Simulation summary

Within r2SCAN, orthorhombic manganese dioxide [Fddd, #70] is found to have a theoretical density of 4.65 g cm⁻³ and a cohesion energy of 4.89 eV/atom. In the lab, MnO2 (phase not stated) shows a cohesive energy of 1299.1 kJ/mol (298.15 K, atomisation enthalpy at 298 K). In the lab, MnO2 (pyrolusite, P42/mnm) shows a density of 5.026 g/cm³ (given as specific gravity).
Within PBE, monoclinic gadolinium(III) oxide is found to have a theoretical density of 8.18 g cm⁻³, a ΔE vs. competing phases of 38 meV/atom and a cohesion energy of 6.77 eV/atom. In the lab, Gd2O3 (C2/m) shows a density of 8.298 g/cm³ (monoclinic).
Within r2SCAN, post-perovskite dimanganese trioxide is found to have a theoretical density of 5.61 g cm⁻³, a ΔE vs. competing phases of 89 meV/atom and a cohesion energy of 4.98 eV/atom. In the lab, Mn2O3 (phase not stated) shows a density of 4.9 g/cm³ and a cohesive energy of 4.76 eV per atom.
tetragonal CuNiO2 [I4_1/amd, #141] was studied in r2SCAN, where its theoretical density equals 6.77 g cm⁻³ and its cohesion energy equals 4.50 eV/atom.
Within r2SCAN+rVV10, trigonal Fe2Cl7 [P-31m, #162] is found to have a theoretical density of 2.48 g cm⁻³, a ΔE vs. competing phases of 157 meV/atom and a cohesion energy of 3.01 eV/atom.
chalcopyrite CuGaSe2 [I-42d] was studied in r2SCAN+rVV10, where its theoretical density equals 5.62 g cm⁻³, its ΔE vs. competing phases equals -39 meV/atom and its cohesion energy equals 3.70 eV/atom. Measurements on it find a density of 5.56 g/cm³ (chalcopyrite) and a cohesive energy of 3.456 eV per atom (mass spectrometry).
cubic TiCuSb [F-43m, #216] was studied in r2SCAN+rVV10, where its theoretical density equals 6.95 g cm⁻³, its ΔE vs. competing phases equals 256 meV/atom, its cohesion energy equals 4.08 eV/atom and its Fermi-level density of states equals 0.82 per eV per atom.
AgZnF3 fluoroperovskite was studied in PBE, where its theoretical density equals 5.68 g cm⁻³, its ΔE vs. competing phases equals 37 meV/atom and its cohesion energy equals 3.14 eV/atom.
U2Os6B [Fm-3m] was studied in r2SCAN, where its theoretical density equals 19.87 g cm⁻³, its cohesion energy equals 7.62 eV/atom and its Fermi-level density of states equals 0.497 per eV per atom.
Within r2SCAN, hexagonal Li5Ba [P6/mmm, #191] is found to have a theoretical density of 1.59 g cm⁻³ and a cohesion energy of 1.64 eV/atom.
Within r2SCAN, triclinic Tc2As3 [P-1, #2] is found to have a theoretical density of 8.44 g cm⁻³, a cohesion energy of 4.55 eV/atom and a Fermi-level density of states of 0.31 per eV per atom.
orthorhombic rubidium tribromide [Pnnm, #58] was studied in r2SCAN, where its theoretical density equals 3.50 g cm⁻³, its ΔE vs. competing phases equals 11 meV/atom and its cohesion energy equals 2.24 eV/atom.
PdCl3 [C2/c] was studied in r2SCAN+rVV10, where its theoretical density equals 3.99 g cm⁻³ and its cohesion energy equals 2.67 eV/atom.
Ca2MnWO6 [P21/c] was studied in r2SCAN+rVV10, where its theoretical density equals 5.84 g cm⁻³, its ΔE vs. competing phases equals -28 meV/atom and its cohesion energy equals 6.18 eV/atom.
Within r2SCAN+D4, kermesite (antimony oxysulfide) is found to have a theoretical density of 4.80 g cm⁻³. In experiments on it, the density is 4.68 g/cm³ (kermesite).
Within r2SCAN, Sr2CaSb2 [P-3m1] is found to have a theoretical density of 4.13 g cm⁻³, a ΔE vs. competing phases of 73 meV/atom and a cohesion energy of 3.34 eV/atom.
Within r2SCAN+D3, orthorhombic AuTe2I [Pmma, #51] is found to have a theoretical density of 7.75 g cm⁻³, a ΔE vs. competing phases of -19 meV/atom and a Fermi-level density of states of 0.08 per eV per atom.
monoclinic Tl2SnS3 [C2/m, #12] was studied in r2SCAN+rVV10, where its theoretical density equals 6.36 g cm⁻³, its ΔE vs. competing phases equals 18 meV/atom and its cohesion energy equals 3.40 eV/atom. Experiment gives Tl2SnS3 (C2/m) a density of 6.3 g/cm³ (monoclinic, calculated from lattice parameters, X-ray density).
Within PBE, tetragonal Cs2NaMnCl6 [P4_2/mnm, #136] is found to have a theoretical density of 3.14 g cm⁻³, a ΔE vs. competing phases of 16 meV/atom and a cohesion energy of 3.13 eV/atom.
Within r2SCAN, BeMn4S5 [P3m1] is found to have a theoretical density of 3.25 g cm⁻³, a ΔE vs. competing phases of 58 meV/atom and a cohesion energy of 4.23 eV/atom.
Within r2SCAN, hexagonal KBeAsO4 [P6_3, #173] is found to have a theoretical density of 3.31 g cm⁻³ and a cohesion energy of 4.79 eV/atom.
Within PBEsol, cubic CuRh3 [Pm-3m, #221] is found to have a theoretical density of 11.79 g cm⁻³, a mean distance to the closest neighbouring atom of 2.646 angstrom, an a of 3.743 angstrom, a mean separation ⟨d⟩ between rhodium and its 12 closest neighbors of 2.646 angstrom and a mean separation ⟨d⟩ between copper and its 12 closest neighbors of 2.646 angstrom.
Within r2SCAN, hexagonal RbCaIrH6 [P6_3mc, #186] is found to have a theoretical density of 4.30 g cm⁻³, a ΔE vs. competing phases of 19 meV/atom and a cohesion energy of 3.22 eV/atom.
Within r2SCAN, trigonal Hf2NbN3 [P-3m1, #164] is found to have a theoretical density of 12.02 g cm⁻³, a cohesion energy of 7.23 eV/atom and a Fermi-level density of states of 0.32 per eV per atom.